* CeRhBi (Pnma): r2SCAN atomic volume 24 Å³ per atom
* 10^17.6 cm⁻³ Zn-doped GaSe from growth at 800 °C and anion share 1: VASP (PBEsol with hybrid band edges) (remark: in holes, at the solubility limit) log10 of the doping limit in cm⁻³ 15.65